Tl2Cd3Te4 (P-3m1) by r2SCAN+rVV10 => magnetic moment per formula unit 0.00 μB
Pt5Se8 (platinum selenide) (F-43m, No. 216) by r²SCAN => net magnetic moment 0.00 μB/formula unit
Sr3Ho4O9 (R3) by r²SCAN (remark: 4f moments left out) => magnetic moment per formula unit 0.00 μB
L10 FePt (P4/mmm) by r²SCAN => total magnetic moment 3.6 μB/formula unit